Computed values

r²SCAN+rVV10 run on tetragonal CsRbGeBr4 (I4mm) finished: valence-band hole effective mass within the ab plane = 0.11 m₀
r²SCAN+rVV10 run on monoclinic MnInSn2Se4 (P2/m) finished: zz component of the Mn electric-field-gradient tensor in its principal axis system = -0.41 ×10²¹ V/m², η of the EFG at Mn = 0.83, absolute value of the nuclear quadrupole coupling constant of manganese = 3.24 MHz, highest Mn NQR frequency = 0.881 MHz, zz component of the In electric-field-gradient tensor in its principal axis system = 1.49 ×10²¹ V/m², η of the EFG at In = 0.48
HSE06 run on C6H11O5N (P1) finished: computed energy band gap = 6.61 eV
PBEsol run on trigonal RbPtO6Cl (P312) (remark: doubtful) finished: electron effective mass = 1.79 m₀
r²SCAN+rVV10 with HSE06 band edges run on cubic antiperovskite Sr3BiN (110)/cuprite Cu2O (110) stack finished: barrier height for holes going from Sr3BiN to Cu2O = 1.71 eV, barrier height for electrons going from Cu2O to Sr3BiN = 0.482 eV
r2SCAN run on tetragonal SrRhPtGa2 (I-4m2) finished: zz component of the Sr electric-field-gradient tensor in its principal axis system = -7.03 ×10²¹ V/m², η of the EFG at Sr = 0.00, absolute value of the nuclear quadrupole coupling constant of strontium = 51.8 MHz, highest Sr NQR frequency = 8.63 MHz, η of the EFG at Rh = 0.00
r2SCAN run on tetragonal BaPt2S3 (P41212) finished: refractive index n⊥ for polarisation normal to c = 2.661, refractive index nc (E ∥ c) = 2.970
HSE06 run on amorphous Hf2Si2N2O5, Cu interstitial (Cu_i) (remark: this method missed its lab check in oxides; a learned potential made the glass) finished: σ of the vertical level E − EV over sites, q = +2 → +1 = 0.61 eV, σ of the vertical level E − EV over sites, q = 0 → +1 = 0.65 eV, σ of the vertical level E − EV over sites, q = 0 → -1 = 0.41 eV, σ of the vertical level E − EV over sites, q = -1 → 0 = 0.63 eV
G0W0+BSE run on NaLiAu2F8 (C2/m), +1.2% biaxial strain in the (001) plane finished: Eb^exc of the direct-exciton ground state = 4.698 eV
r²SCAN+rVV10 run on Ca2SnBi (P4/mmm) finished: absorption cross section per particle volume (C_abs/V) for a small sphere immersed in water, 400 to 700 nm = 27 μm²/μm³, absorption cross section per particle volume (C_abs/V) for a small sphere immersed in water, 700 to 1350 nm = 2.5 μm²/μm³
PBEsol run on InGa4P4As (Cm), (010) surface, 5.9 Å film finished: computed Eg (direct) = 0.679 eV
r2SCAN run on La2MnPd9 (P4/mmm) finished: shear modulus G = 40.7 GPa, modulus of elasticity in tension = 110 GPa, Poisson's ratio ν = 0.36, theoretical density = 10.3 g/cc, bulk modulus under hydrostatic loading = 127 GPa, elastic anisotropy index Aᵁ = 0.31
r²SCAN+rVV10 run on tetragonal TiAl3 (001)/chalcopyrite AgInTe2 (110) (remark: this method failed a lab check: work of separation) finished: ideal work of separation (W_sep) = 1.63 J m-2
r²SCAN+SOC run on cubic PtAg3 (Pm-3m) finished: mean density of states in a window of roughly ±0.4 eV centred on EF = 0.334 states/eV per atom
HSE06 run on triclinic C6H10N2O2 (P-1) finished: computed energy band gap = 5.94 eV
PET-OMAD-S (machine-learned potential) run on hexagonal Ta4ZnPbC2 (P-6m2) finished: bulk modulus B0 = 167 GPa
HSE06 run on cubic In2O3 (Ia-3), migration of the Sc_In–V_In pair, bixbyite, triply negative finished: Em (3D) = 2.22 eV, highest saddle-point energy for solute jumps = 2.22 eV
r2SCAN run on triclinic SrPbLa2Ni2Ru2O12 (P-1) finished: formation energy = -2.10 eV/atom
PET-MAD-S 1.6 (machine-learned potential) run on Mg3ZnO4 (Cmmm), at 6 GPa finished: average volume per atom = 9.1 A^3/atom
mBEEF run on Mo2ZnC (P-6m2) finished: computed energy band gap = 0.00 eV
r2SCAN run on tetragonal MgMo2Rh3 (P4/mmm) finished: shear modulus G = 111 GPa, modulus of elasticity in tension = 282 GPa, Poisson's ratio ν = 0.27, theoretical density = 9.94 g/cc, bulk modulus under hydrostatic loading = 204 GPa, elastic anisotropy index Aᵁ = 0.64
r2SCAN run on tetragonal ZrIn2Al (I4/mmm) finished: C11 = 162 GPa, C12 = 82.9 GPa, C13 = 45.1 GPa, C33 = 168 GPa, C44 = 68.4 GPa, C66 = 95.5 GPa
HSE06 run on Ag2VPO6 (C2/m), +2% biaxial strain in the (010) plane, other dimensions held finished: computed Eg (direct) = 3.437 eV
r²SCAN+rVV10 run on monoclinic GeAs finished: formation energy = -0.06 eV/atom